Calculated properties

Q: What does r²SCAN+rVV10 give for HgCd2 in P-3m1, No. 164?
A: The net spin moment is 0.00 Bohr magnetons per atom.

Task: estimate the DFT (r2SCAN) result for Na4B2O5 in C2/c.
Answer: wavenumber of the most intense infrared band 1094 cm⁻¹, maximum IR mode intensity 1476 km/mol, total infrared intensity 5247 km/mol and highest LO frequency of the IR-active modes 1447 cm⁻¹

Q: What does DFT (PBEsol) give for Zr7AlN2 in Fm-3m, No. 225?
A: The DOS within ~0.2 eV of E_F is 0.864 states/eV per atom, the Hill-averaged shear modulus G_H is 65.84 GPa, the Hill Young's modulus E_H is 172.1 GPa, the C11 is 242.3 GPa, the C12 is 101.7 GPa and the C44 is 63.00 GPa.

Q: What does DFT (r2SCAN) give for LuRuB4 in Pbam, No. 55?
A: The V_zz(Lu) is 7.05 ×10²¹ V/m², the η_Q(Lu) is 0.66, the unsigned quadrupole coupling constant (QCC) of Lu is 595 MHz, the frequency of the uppermost Lu NQR line is 122 MHz, the V_zz(Ru) is 4.95 ×10²¹ V/m² and the η_Q(Ru) is 0.55.

Task: estimate the DFT (r2SCAN) result for Y8CAs3S3 in R-3m, No. 166.
Answer: heat of formation -1.72 eV atom⁻¹

Q: What does DFT (r2SCAN) give for LaZnAlGe2 in P3m1?
A: The resistivity–mean free path product along the worst axis is 97.7 ×10⁻¹⁶ Ω m².

Task: estimate the DFT (r2SCAN) result for Li4ON2 in Imm2, No. 44.
Answer: energy relative to competing phases 57 meV per atom and DOS(E_F) 0.08 per eV per atom

Q: What does PBEsol+SOC give for HfFe5 in Cmmm, No. 65?
A: The net spin moment is 1.69 Bohr magnetons per atom.

Task: estimate the r²SCAN+rVV10 result for P63mc Ru7B3(11-20) on a P63mc BeO(11-20) substrate.
Answer: minimum interfacial distance 1.54 Å and interface dipole potential 1.26 eV

Q: What does PET-OMat-S (machine-learned potential) give for CoCu5 in P4/mmm, No. 123 (+2.25% strain along the [001] axis, no transverse cell relaxation)?
A: The lowest optical phonon frequency at Γ (imaginary shown as negative) is 79.45 cm⁻¹.

Q: What does DFT (LDA) give for ScNi4Zn in F-43m, No. 216 (+1.5% (001) biaxial strain)?
A: The DOS within ~0.2 eV of E_F is 0.658 states/eV per atom.

Task: estimate the DFT (r2SCAN) result for LiBaLuS3 in Cmcm, No. 63.
Answer: hole effective mass along c 0.44 m_0, hole effective mass along a 1.2 m_0 and b-axis hole mass m_h,b 1.6 m_0

Task: estimate the DFT (r2SCAN) result for Sc3Ir5B2 in P4/mbm, No. 127.
Answer: DOS at the Fermi level 0.14 per eV per atom

Q: What does PBEsol+DMFT give for Fe5Al6 in Immm, No. 71 ((010)-plane biaxial strain: +1%, cell clamped out of plane)?
A: The long-time d-shell moment in the paramagnet (maximum over sites) is 1.685 μB, the largest instantaneous d-shell moment m_inst is 2.164 μB and the effective mass enhancement is 2.852.

Q: What does r²SCAN with HSE06 band edges give for a crystalline MoZr gate electrode on amorphous ZrO2, with 4.5 interfacial O atoms per nm² (remark: a learned potential made the glass; doubtful)?
A: The p-type barrier height is 4.151 eV.

Task: estimate the DFT (r2SCAN) result for PdAsTe in P213.
Answer: palladium 4d occupation number per atom 9.1, band center ε_4d − E_F of occupied Pd states -3.83 eV, arsenic 4s occupation number per atom 1.8, band center ε_4s − E_F of occupied As states -11.07 eV, arsenic 4p occupation number per atom 3.4 and band center ε_4p − E_F of occupied As states -3.68 eV

Task: estimate the r²SCAN+rVV10 with HSE06 band edges result for C2/c Ta2O5(100) on P-3m1 Ba5Ta4O15(0001).
Answer: valence-band offset (film minus the substrate) -0.493 eV and conduction-band offset (film minus the substrate) -0.154 eV

Q: What does r²SCAN+U give for NiSnO3 in R3c, No. 161?
A: The ω_max is 691 cm⁻¹, the first moment of the normalized phonon density of states is 365 cm⁻¹, the Debye temperature from the mean lattice vibrational frequency is 699 K, the largest gap in the phonon spectrum is 26 cm⁻¹, the ZPVE is 67.8 meV per atom and the mass-specific isochoric heat capacity at 298 K is 0.421 J g⁻¹ K⁻¹.

Q: What does DFT (r2SCAN) give for AgBiOS in Pcca, No. 54?
A: The oxygen 2p occupation number per atom is 4.9, the O 2p-band center vs. VBM (occupied states) is -3.64 eV, the sulfur 3p occupation number per atom is 4.9 and the S 3p-band center vs. VBM (occupied states) is -2.11 eV.

Task: estimate the r²SCAN+U result for ZnMnO3 in Pnma, No. 62.
Answer: distance to the convex hull 88 meV per atom and mass density 5.01 g cm⁻³

Task: estimate the r²SCAN shifted to the HSE06 gap result for Na4LiPu3O12 in Im-3m, No. 229.
Answer: long-wavelength refractive index 2.12, electronic contribution to the dielectric constant 4.51, optical constant n at 589 nm 2.29, direct-transition absorption onset at α = 1 × 10⁴ cm⁻¹ 2.63 eV, calculated absorption onset energy minus bandgap 0.36 eV and direct-transition absorption onset at α = 10 × 10⁴ cm⁻¹ 2.95 eV

Task: estimate the r²SCAN+U shifted to the HSE06 gap result for Rb2KCeCl6 in P21/c, No. 14.
Answer: direct-transition absorption onset at α = 1 × 10⁴ cm⁻¹ 6.36 eV, calculated absorption onset energy minus bandgap 1.49 eV, direct-transition absorption onset at α = 10 × 10⁴ cm⁻¹ 7.32 eV, α at 589 nm (direct transitions only) 0.00 per μm and maximum theoretical PV efficiency for a 0.5-micrometer-thick absorber (direct absorption only) 0.0 %

Q: What does HSE06 + SOC give for the In0.5Ga0.5As/In0.375Al0.125Ga0.5As heterojunction, pseudomorphic on InP(001)?
A: The conduction-band offset (second layer minus the first layer) is 0.174 eV, the valence-band offset (first layer minus the second layer) is 0.017 eV, the calculated bandgap of the first layer is 0.652 eV and the calculated bandgap of the second layer is 0.843 eV.

Task: estimate the DFT (PBEsol) result for LaYO3 in P3m1, No. 156 (-2.25% (0001) biaxial strain).
Answer: total energy per atom referenced to zero strain 13.21 meV per atom and average in-plane normal stress (+ tensile, − compressive) -6.436 GPa

Task: estimate the DFT (r2SCAN) result for KBiP4O12 in P21/c, No. 14.
Answer: V_zz(K) -1.66 ×10²¹ V/m², η_Q(K) 0.71, unsigned quadrupole coupling constant (QCC) of K 2.42 MHz, frequency of the uppermost K NQR line 1.31 MHz, V_zz(Bi) -13.1 ×10²¹ V/m² and η_Q(Bi) 0.61

Task: estimate the DFT (r2SCAN) result for Ti5Ru3 in P4/mmm, No. 123.
Answer: compression modulus 188 GPa

Q: What does DFT (r2SCAN) give for YScRhZn in F-43m, No. 216?
A: The zinc 3d occupation number per atom is 9.9 and the band center ε_3d − E_F of occupied Zn states is -7.44 eV.

Q: What does DFT (r2SCAN) give for V2Cu3Ni3 in Pmmm, No. 47?
A: The net spin moment is 0.64 Bohr magnetons per atom.

Task: estimate the r²SCAN0 result for K3Ca2SbO6 in C2/m, No. 12 (remark: without LO-TO splitting).
Answer: highest phonon wavenumber at q = 0 (without LO–TO splitting) 606 cm⁻¹

Q: What does DFT (r2SCAN) give for Zr4AgAuN2 in Amm2?
A: The reflectance at 450 nm is 45 %, the reflectance at 550 nm is 55 %, the reflectance at 633 nm is 57 % and the reflectance at 650 nm is 58 %.

Q: What does r²SCAN+rVV10 give for Pm-3m CsCl(100) on a Pnma BiCuS2(001) substrate?
A: The interfacial work of separation is 0.23 J/m², the minimum interfacial distance is 2.47 Å and the interface dipole potential is -0.26 eV.

Task: estimate the DFT (r2SCAN) result for a neutral vacant Zr site in Zr5Ga3 in P63/mcm, No. 193 (under Zr-rich growth conditions, lattice site 4d (1/3, 2/3, 0)).
Answer: ΔE_f without atomic relaxation 3.26 eV and ΔM_tot -1.6 μB